Within DFT-r2SCAN, CaNiGa2 in Cmcm is found to have an isochoric heat capacity CV at T = 50 K of 28.8 J/(mol K), an isochoric heat capacity CV at T = 100 K of 66.4 J/(mol K), an isochoric heat capacity CV at T = 200 K of 89.2 J/(mol K), an isochoric heat capacity CV at T = 298 K of 94.8 J/(mol K), an isochoric heat capacity CV at T = 600 K of 98.4 J/(mol K) and an isochoric heat capacity CV at T = 1000 K of 99.2 J/(mol K).
Cu2HgGeTeS3 in Cm was studied in DFT-r2SCAN, where its isochoric heat capacity CV at T = 50 K equals 70.4 J/(mol K), its isochoric heat capacity CV at T = 100 K equals 125.6 J/(mol K), its isochoric heat capacity CV at T = 200 K equals 172.0 J/(mol K), its isochoric heat capacity CV at T = 298 K equals 185.6 J/(mol K), its isochoric heat capacity CV at T = 600 K equals 196.0 J/(mol K) and its isochoric heat capacity CV at T = 1000 K equals 198.4 J/(mol K).
GdRuO4 in C2/c was studied in DFT-r2SCAN, where its isochoric heat capacity CV at T = 50 K equals 17.4 J/(mol K), its isochoric heat capacity CV at T = 100 K equals 47.4 J/(mol K), its isochoric heat capacity CV at T = 200 K equals 91.8 J/(mol K), its isochoric heat capacity CV at T = 298 K equals 115.2 J/(mol K), its isochoric heat capacity CV at T = 600 K equals 139.2 J/(mol K) and its isochoric heat capacity CV at T = 1000 K equals 145.8 J/(mol K).
PbB4O7 in Pmn21 was studied in DFT-r2SCAN, where its isochoric heat capacity CV at T = 50 K equals 20 J/(mol K), its isochoric heat capacity CV at T = 100 K equals 46 J/(mol K), its isochoric heat capacity CV at T = 200 K equals 103 J/(mol K), its isochoric heat capacity CV at T = 298 K equals 155 J/(mol K), its isochoric heat capacity CV at T = 600 K equals 241 J/(mol K) and its isochoric heat capacity CV at T = 1000 K equals 275 J/(mol K). Experiment gives it a heat capacity of 41.4 cal/(mol K) (289 to 371 K).
Within DFT-r2SCAN, AgZnCr4Se8 in F-43m is found to have an isochoric heat capacity CV at T = 50 K of 99 J/(mol K), an isochoric heat capacity CV at T = 100 K of 221 J/(mol K), an isochoric heat capacity CV at T = 200 K of 307 J/(mol K), an isochoric heat capacity CV at T = 298 K of 329 J/(mol K), an isochoric heat capacity CV at T = 600 K of 344 J/(mol K) and an isochoric heat capacity CV at T = 1000 K of 347 J/(mol K).
perovskite YRuO3 was studied in DFT-r2SCAN, where its isochoric heat capacity CV at T = 50 K equals 12.5 J/(mol K), its isochoric heat capacity CV at T = 100 K equals 38.0 J/(mol K), its isochoric heat capacity CV at T = 200 K equals 76.5 J/(mol K), its isochoric heat capacity CV at T = 298 K equals 96.5 J/(mol K), its isochoric heat capacity CV at T = 600 K equals 116.5 J/(mol K) and its isochoric heat capacity CV at T = 1000 K equals 121.5 J/(mol K).
anti-Ruddlesden-Popper Ca4Sb2O in I4/mmm was studied in r²SCAN+rVV10, where its isochoric heat capacity CV at T = 50 K equals 51.8 J/(mol K), its isochoric heat capacity CV at T = 100 K equals 109.2 J/(mol K), its isochoric heat capacity CV at T = 200 K equals 150.5 J/(mol K), its isochoric heat capacity CV at T = 298 K equals 162.4 J/(mol K), its isochoric heat capacity CV at T = 600 K equals 171.5 J/(mol K) and its isochoric heat capacity CV at T = 1000 K equals 173.6 J/(mol K).
Ba3P4 in Fdd2 was studied in r²SCAN+rVV10, where its isochoric heat capacity CV at T = 50 K equals 61.6 J/(mol K), its isochoric heat capacity CV at T = 100 K equals 113.4 J/(mol K), its isochoric heat capacity CV at T = 200 K equals 151.2 J/(mol K), its isochoric heat capacity CV at T = 298 K equals 163.1 J/(mol K), its isochoric heat capacity CV at T = 600 K equals 171.5 J/(mol K) and its isochoric heat capacity CV at T = 1000 K equals 173.6 J/(mol K).
Within r²SCAN+U, CuCoO3 in R-3 is found to have an isochoric heat capacity CV at T = 50 K of 4.5 J/(mol K), an isochoric heat capacity CV at T = 100 K of 23.5 J/(mol K), an isochoric heat capacity CV at T = 200 K of 63.5 J/(mol K), an isochoric heat capacity CV at T = 298 K of 88.5 J/(mol K), an isochoric heat capacity CV at T = 600 K of 113.5 J/(mol K) and an isochoric heat capacity CV at T = 1000 K of 120.5 J/(mol K).
Within DFT-r2SCAN, BaZn(SeO3)2 in P21/c is found to have an isochoric heat capacity CV at T = 50 K of 60 J/(mol K), an isochoric heat capacity CV at T = 100 K of 111 J/(mol K), an isochoric heat capacity CV at T = 200 K of 165 J/(mol K), an isochoric heat capacity CV at T = 298 K of 195 J/(mol K), an isochoric heat capacity CV at T = 600 K of 231 J/(mol K) and an isochoric heat capacity CV at T = 1000 K of 242 J/(mol K).
Ca3Te2Se in Immm was studied in r²SCAN+rVV10, where its isochoric heat capacity CV at T = 50 K equals 57.6 J/(mol K), its isochoric heat capacity CV at T = 100 K equals 109.2 J/(mol K), its isochoric heat capacity CV at T = 200 K equals 137.4 J/(mol K), its isochoric heat capacity CV at T = 298 K equals 144.0 J/(mol K), its isochoric heat capacity CV at T = 600 K equals 148.2 J/(mol K) and its isochoric heat capacity CV at T = 1000 K equals 149.4 J/(mol K).
Within DFT-r2SCAN, Sr3IrO6 in R-3 is found to have an isochoric heat capacity CV at T = 50 K of 39 J/(mol K), an isochoric heat capacity CV at T = 100 K of 96 J/(mol K), an isochoric heat capacity CV at T = 200 K of 168 J/(mol K), an isochoric heat capacity CV at T = 298 K of 203 J/(mol K), an isochoric heat capacity CV at T = 600 K of 236 J/(mol K) and an isochoric heat capacity CV at T = 1000 K of 244 J/(mol K).
K3Au3Sb2 in R-3m was studied in r²SCAN+rVV10, where its isochoric heat capacity CV at T = 50 K equals 117.6 J/(mol K), its isochoric heat capacity CV at T = 100 K equals 168.8 J/(mol K), its isochoric heat capacity CV at T = 200 K equals 190.4 J/(mol K), its isochoric heat capacity CV at T = 298 K equals 195.2 J/(mol K), its isochoric heat capacity CV at T = 600 K equals 198.4 J/(mol K) and its isochoric heat capacity CV at T = 1000 K equals 199.2 J/(mol K).
Within r²SCAN+rVV10, Rb2PdP2 in Cmcm is found to have an isochoric heat capacity CV at T = 50 K of 56.5 J/(mol K), an isochoric heat capacity CV at T = 100 K of 87.0 J/(mol K), an isochoric heat capacity CV at T = 200 K of 109.5 J/(mol K), an isochoric heat capacity CV at T = 298 K of 117.0 J/(mol K), an isochoric heat capacity CV at T = 600 K of 122.5 J/(mol K) and an isochoric heat capacity CV at T = 1000 K of 124.0 J/(mol K).
LaIr2B2C in I4/mmm was studied in DFT-r2SCAN, where its isochoric heat capacity CV at T = 50 K equals 30.0 J/(mol K), its isochoric heat capacity CV at T = 100 K equals 62.4 J/(mol K), its isochoric heat capacity CV at T = 200 K equals 99.0 J/(mol K), its isochoric heat capacity CV at T = 298 K equals 117.6 J/(mol K), its isochoric heat capacity CV at T = 600 K equals 138.0 J/(mol K) and its isochoric heat capacity CV at T = 1000 K equals 145.2 J/(mol K).
CaMnGeO4 in Pnma was studied in r²SCAN+U, where its isochoric heat capacity CV at T = 50 K equals 19.6 J/(mol K), its isochoric heat capacity CV at T = 100 K equals 58.8 J/(mol K), its isochoric heat capacity CV at T = 200 K equals 109.9 J/(mol K), its isochoric heat capacity CV at T = 298 K equals 135.1 J/(mol K), its isochoric heat capacity CV at T = 600 K equals 162.4 J/(mol K) and its isochoric heat capacity CV at T = 1000 K equals 170.1 J/(mol K).
Ru2Si3 in Pbcn was studied in DFT-r2SCAN, where its isochoric heat capacity CV at T = 50 K equals 13.0 J/(mol K), its isochoric heat capacity CV at T = 100 K equals 46.0 J/(mol K), its isochoric heat capacity CV at T = 200 K equals 89.0 J/(mol K), its isochoric heat capacity CV at T = 298 K equals 106.0 J/(mol K), its isochoric heat capacity CV at T = 600 K equals 119.5 J/(mol K) and its isochoric heat capacity CV at T = 1000 K equals 123.0 J/(mol K).
Within r²SCAN+rVV10, YAgP2S6 in P-31c is found to have an isochoric heat capacity CV at T = 50 K of 66 J/(mol K), an isochoric heat capacity CV at T = 100 K of 125 J/(mol K), an isochoric heat capacity CV at T = 200 K of 188 J/(mol K), an isochoric heat capacity CV at T = 298 K of 215 J/(mol K), an isochoric heat capacity CV at T = 600 K of 239 J/(mol K) and an isochoric heat capacity CV at T = 1000 K of 246 J/(mol K).
Nb4Co5Bi5 in I-4 was studied in DFT-r2SCAN, where its isochoric heat capacity CV at T = 50 K equals 95 J/(mol K), its isochoric heat capacity CV at T = 100 K equals 214 J/(mol K), its isochoric heat capacity CV at T = 200 K equals 304 J/(mol K), its isochoric heat capacity CV at T = 298 K equals 328 J/(mol K), its isochoric heat capacity CV at T = 600 K equals 343 J/(mol K) and its isochoric heat capacity CV at T = 1000 K equals 347 J/(mol K).
Zr2Te in Pnma was studied in DFT-r2SCAN, where its isochoric heat capacity CV at T = 50 K equals 23.7 J/(mol K), its isochoric heat capacity CV at T = 100 K equals 51.9 J/(mol K), its isochoric heat capacity CV at T = 200 K equals 67.8 J/(mol K), its isochoric heat capacity CV at T = 298 K equals 71.4 J/(mol K), its isochoric heat capacity CV at T = 600 K equals 74.1 J/(mol K) and its isochoric heat capacity CV at T = 1000 K equals 74.4 J/(mol K).
Within DFT-r2SCAN, Cu2ZnF8 in P21/c is found to have an isochoric heat capacity CV at T = 50 K of 51 J/(mol K), an isochoric heat capacity CV at T = 100 K of 113 J/(mol K), an isochoric heat capacity CV at T = 200 K of 188 J/(mol K), an isochoric heat capacity CV at T = 298 K of 224 J/(mol K), an isochoric heat capacity CV at T = 600 K of 260 J/(mol K) and an isochoric heat capacity CV at T = 1000 K of 268 J/(mol K).
Within DFT-r2SCAN, Mg3Ni2Ga in Fd-3m is found to have an isochoric heat capacity CV at T = 50 K of 25.8 J/(mol K), an isochoric heat capacity CV at T = 100 K of 81.0 J/(mol K), an isochoric heat capacity CV at T = 200 K of 125.4 J/(mol K), an isochoric heat capacity CV at T = 298 K of 138.0 J/(mol K), an isochoric heat capacity CV at T = 600 K of 146.4 J/(mol K) and an isochoric heat capacity CV at T = 1000 K of 148.8 J/(mol K).
Within r²SCAN+rVV10, BiInS2 in R-3m is found to have an isochoric heat capacity CV at T = 50 K of 48.8 J/(mol K), an isochoric heat capacity CV at T = 100 K of 78.0 J/(mol K), an isochoric heat capacity CV at T = 200 K of 93.2 J/(mol K), an isochoric heat capacity CV at T = 298 K of 96.8 J/(mol K), an isochoric heat capacity CV at T = 600 K of 98.8 J/(mol K) and an isochoric heat capacity CV at T = 1000 K of 99.6 J/(mol K).
ZnScCrS4 in Imma was studied in DFT-r2SCAN, where its isochoric heat capacity CV at T = 50 K equals 27.3 J/(mol K), its isochoric heat capacity CV at T = 100 K equals 79.1 J/(mol K), its isochoric heat capacity CV at T = 200 K equals 136.5 J/(mol K), its isochoric heat capacity CV at T = 298 K equals 155.4 J/(mol K), its isochoric heat capacity CV at T = 600 K equals 169.4 J/(mol K) and its isochoric heat capacity CV at T = 1000 K equals 172.9 J/(mol K).